DFT results

According to PET-OMat-S (machine-learned potential), MoReGaC (P-3m1) (on the lattice of MoMnGaC) has an isotropic shear modulus μ (Hill approximation) of 90.40 GPa, a polycrystalline Young's modulus (Hill) of 244.2 GPa, an elastic stiffness constant C11 of 334.9 GPa, an elastic stiffness constant C12 of 193.4 GPa, an elastic stiffness constant C13 of 264.6 GPa and an elastic stiffness constant C33 of 421.2 GPa.
According to DFT (r2SCAN), Ca4O3F2 (C2/m) has a root-mean-square displacement of fluorine atoms along a at 298 K of 0.097 Å, a root mean square displacement (RMSD) of F along the crystallographic b axis at 298 K of 0.098 Å and an rms vibrational amplitude of fluorine in the c direction at 298 K of 0.090 Å.
At the DFT (r2SCAN) level, SnPbCd2Rb4 (Amm2) shows a calculated band-gap energy of 0.30 eV.
At the DFT (r2SCAN) level, BiMg3Sb (P3m1) shows a bulk elastic modulus of 43 GPa.
According to DFT (r2SCAN), AlZrNi2 (Fm-3m) (remark: metallic, and in good metals electrons carry most of the heat) has an electronic contribution to the thermal conductivity at 300 K (Wiedemann–Franz law) of 13 W/(m K), a ratio of bulk modulus to shear modulus of 4.57, a longitudinal wave velocity of 5.52 km s⁻¹, a shear wave velocity of 2.27 km s⁻¹, an average speed of sound of 2.57 km s⁻¹, a θ_Debye of 317 K and a minimum lattice thermal conductivity κ_min of 0.96 W/(m K). As measured, AlZrNi2 (Fm-3m) has a Debye temperature of 276 K (Heusler).
According to r2SCAN+U, FrMnSe2O8 (C2/m) has a formation energy from the elements of -1.28 eV/atom.
At the r2SCAN+U+rVV10 level, TiMg2Cl6 (P-31m) (temperature: 300, grain: 20) shows a four-phonon scattering fraction for heat-carrying modes at 300 K from the Boltzmann transport equation with r2SCAN+U of 7.4 % and a r2SCAN+U BTE phonon MFP at 50% thermal conductivity accumulation at 300 K of 21.0 nm.
At the r2SCAN+rVV10 level, CsGaCl4 (Pnma) shows a nearest-neighbour Ga–Cl distance of 2.17 Å and a nearest-neighbour Cs–Cl distance of 3.52 Å.